Simulation summary

crystal	symmetry	method	remark	result
orthorhombic TiW	Pmm2	EAM (force field)	-	volume of the conventional unit cell (Z = 4) 138.8 Å³; volume per atom 17.35 Å³
monoclinic Zn2GaPN4	Pc	r2SCAN meta-GGA	-	volume of the conventional unit cell (Z = 2) 170.2 Å³; volume per atom 10.64 Å³
Ga3AlN2As2	P3m1	r2SCAN meta-GGA	-	conventional cell volume 131.1 Å³; number of formula units Z 1
Ba2TiSnO6	Fm-3m	r2SCAN meta-GGA	-	unit cell volume 537.8 Å³; number of atoms in the cell 40; volume per atom 13.45 Å³
rhombohedral SiSn	R-3m	DFT-LDA	-	cell volume (hexagonal axes) 314.0 Å³; number of formula units Z 6
Mg3Zn3S4Te2	P3m1	DFT-LDA	doubtful: the cell isn't fully relaxed	unit cell volume (12 atoms) 280.5 Å³
güggenite (MgCu2O3)	-	HSE06 hybrid DFT	-	unit-cell volume (12 atoms) 120.8 Å³; volume per atom 10.07 Å³
cubic ordered NaIn0.5Al0.5	F-43m	SevenNet-l3i5 (machine-learned potential)	-	unit cell volume 376.9 Å³; number of atoms in the cell 16
Be2SSe	I-42d	r2SCAN meta-GGA	-	unit cell volume 252.8 Å³; number of formula units Z 4
monoclinic W2NiIr3Co2	Pm	DFT (PBEsol)	-	unit cell volume 103.8 Å³; number of formula units Z 1
Bi2Mn(TeO6)(SeO4)2	P-31c	r2SCAN+rVV10	-	unit cell volume (40 atoms) 571.6 Å³
δ-niobium nitride	-	DFT-LDA	doubtful: the pseudopotential, basis or grid may have caused an error	unit cell volume (Z = 4) 84.72 Å³; volume per atom 10.59 Å³
Sn	Fm-3m	DFT (PBEsol)	-	cell volume 105.7 Å³; number of atoms in the cell 4
monoclinic ordered Cs2Sb1.5As1.5	Cm	PET-OMat-S (machine-learned potential)	-	unit cell volume 935.8 Å³; number of atoms in the cell 20; volume per atom 46.79 Å³
rhombohedral CaCd2Cl6	R3	r2SCAN+rVV10	-	unit cell volume (hexagonal axes, 27 atoms) 695.8 Å³
3R-tungsten disulfide	-	SevenNet-l3i5+D3(BJ) (machine-learned potential)	-	volume of the conventional unit cell (hexagonal axes) 155.9 Å³; number of formula units Z 3